Lu$_2$ScHfN$_4$ [Cmmm, orthorhombic] / PET-OMat-S (machine-learned potential) / E$_{mix}$ (ref. Sc$_3$HfN$_4$ and Lu$_3$HfN$_4$, both Cmmm): 23.13 meV atom⁻¹